First-principles data

When Sn(110) on a FeSn2(101) substrate is calculated with r²SCAN+rVV10, the work of separation is 1.39 J/m², the shortest distance across is 2.67 Å and the contact potential is 0.209 eV.
When Fm-3m Xe(111) on P2/c YTaO4(010) is calculated with r²SCAN+rVV10, the work of separation is 0.200 J/m², the shortest distance across is 3.54 Å and the interface dipole is -0.239 eV.
We ran r²SCAN+rVV10 on Rh(111) on a ZrMo2(111) substrate and found that its work of separation is 5.78 J/m², its shortest distance across is 2.61 Å and its contact potential is 0.494 eV.
When CaB2O4(001) on a tetragonal BaTiO3(210) substrate is calculated with r²SCAN+rVV10, the work of separation is 0.897 J/m², the shortest distance across is 1.46 Å and the interface dipole is -0.201 eV.
We ran r²SCAN+rVV10 on the Ag(111)/Ni2Si(210) interface and found that its work of separation is 2.42 J/m², its work of adhesion (at most twice the metal's surface energy) is 2.42 J/m², its contact angle is 17 degrees and its spacing is 2.12 Å.
We ran r²SCAN+rVV10 on Cr(110) on ZrO2-ended BaZrO3(001) (cubic perovskite structure) (remark: this method failed a lab check: a work of adhesion's change between two substrates) and found that its work of separation is 1.64 J/m², its work of adhesion (at most twice the metal's surface energy) is 1.64 J/m² and its contact angle is 119 degrees.
When Pna21 ZnCl2(010) on Cmcm InI(001), fit 2 is calculated with r²SCAN+rVV10, the work of separation is 0.382 J/m², the shortest distance across is 2.59 Å and the interface dipole is 1.12 eV.
We ran r²SCAN+rVV10 on Gd2Sn2O7(110) on a SrZrN2(10-14) substrate and found that its work of separation is 1.46 J/m², its shortest distance across is 2.05 Å and its interface dipole is 0.17 eV.
We ran r²SCAN+rVV10 on Ga2AsP(001) [zincblende (100)] on a SrWO4(001) substrate and found that its work of separation is 0.88 J/m², its shortest distance across is 2.07 Å and its interface dipole is 1.18 eV.
We ran r²SCAN+rVV10 on Pb3O4(110) on a t-HfO2(101) substrate and found that its work of separation is 0.74 J/m², its shortest distance across is 2.04 Å and its interface dipole is -1.17 eV.
We ran r²SCAN+rVV10 on Fm-3m Co2MnSi(110) on P-4m2 AlInP2(100) [zincblende (110)] (remark: this method failed a lab check: work of separation) and found that its work of separation is 2.61 J/m².
When Ca3PN(110) on a Ba3V2O8(01-12) substrate is calculated with r²SCAN+rVV10, the work of separation is 1.14 J/m², the shortest distance across is 2.28 Å and the interface dipole is -0.21 eV.
When CaZn2As2(0001) on a SrCN2(01-12) substrate is calculated with r²SCAN+rVV10, the work of separation is 0.663 J/m², the shortest distance across is 2.17 Å and the interface dipole is 1.94 eV.
When KBrO3(11-20) on a CaMg2As2(10-11) substrate, lattice match 2 is calculated with r²SCAN+rVV10, the work of separation is 0.498 J/m², the shortest distance across is 2.05 Å and the interface dipole is -0.889 eV.
When Hf(10-10) on a rock-salt NbN(100) substrate is calculated with r²SCAN+rVV10, the work of separation is 3.84 J/m², the shortest distance across is 2.11 Å and the contact potential is 0.759 eV.
When Im-3m Li(110) on Pm-3m YB6(110), fit 4 is calculated with r²SCAN+rVV10, the work of separation is 2.55 J/m², the shortest distance across is 2.21 Å and the contact potential is -2.31 eV.
When P4/mbm Nb3B2(100) on I41/amd YSi2(103), fit 2 is calculated with r²SCAN+rVV10, the work of separation is 3.34 J/m², the shortest distance across is 2.01 Å and the contact potential is -0.868 eV.
We ran r²SCAN+rVV10 on NbAs2(001) on a SrCN2(01-12) substrate, lattice match 4 (remark: this method failed a lab check: work of separation) and found that its work of separation is 0.893 J/m².
We ran r²SCAN+rVV10 on Cmcm HfSi2(021) on P-4m2 Ga2AsP(112) [zincblende (110)] (remark: this method failed a lab check: work of separation) and found that its work of separation is 1.21 J/m².
When ScAl3(100) on a MgS(100) substrate is calculated with r²SCAN+rVV10 (remark: this method failed a lab check: work of separation), the work of separation is 0.59 J/m².
We ran r²SCAN+rVV10 on Bi(0001) on CaZrO3(001) (orthorhombic perovskite structure) (remark: this method failed a lab check: a work of adhesion's change between two substrates) and found that its work of separation is 0.36 J/m², its work of adhesion (at most twice the metal's surface energy) is 0.36 J/m² and its contact angle is 80 degrees.
When Fm-3m Ca(111) on P6222 NbSi2(10-11) is calculated with r²SCAN+rVV10, the work of separation is 2.24 J/m², the shortest distance across is 2.78 Å and the contact potential is -2.08 eV.
We ran r²SCAN+rVV10 on F-43m SiGe(110) on R-3m KLaTe2(10-14) and found that its work of separation is 0.654 J/m², its shortest distance across is 2.62 Å and its interface dipole is 1.08 eV.
When Au(100) on a rhombohedral CuAlO2(01-12) substrate is calculated with r²SCAN+rVV10 (remark: this method failed a lab check: work of separation), the work of separation is 1.06 J/m².
We ran r²SCAN+rVV10 on rhombohedral LaAlO3(10-14) on a SnTe(110) substrate and found that its work of separation is 0.61 J/m², its shortest distance across is 2.18 Å and its interface dipole is -0.57 eV.
When NbGa3(101) on a BaSe(100) substrate is calculated with r²SCAN+rVV10 (remark: this method failed a lab check: work of separation), the work of separation is 0.86 J/m².
We ran r²SCAN+rVV10 on CaCd2Sb2(10-11) on an AlSb(110) substrate and found that its work of separation is 0.43 J/m², its shortest distance across is 2.58 Å and its interface dipole is -0.85 eV.
When LiGa(110) on a ThP(100) substrate is calculated with r²SCAN+rVV10, the work of separation is 1.34 J/m², the shortest distance across is 2.47 Å and the contact potential is 0.694 eV.
When TbMg(100) on an IrP3(100) substrate is calculated with r²SCAN+rVV10 (remark: this method failed a lab check: work of separation), the work of separation is 4.30 J/m².
We ran r²SCAN+rVV10 on Pr2O2S(0001) on a trigonal Pr2O3(0001) substrate and found that its work of separation is 2.12 J/m², its shortest distance across is 2.43 Å and its interface dipole is 0.0994 eV.
When Pm-3m HoHg(110) on P-3m1 MgCl2(0001) is calculated with r²SCAN+rVV10 (remark: this method failed a lab check: work of separation), the work of separation is 0.22 J/m².
When trigonal GeO2(10-10) on a ZnGa2O4(111) substrate is calculated with r²SCAN+rVV10, the work of separation is 2.34 J/m² and the shortest distance across is 1.76 Å.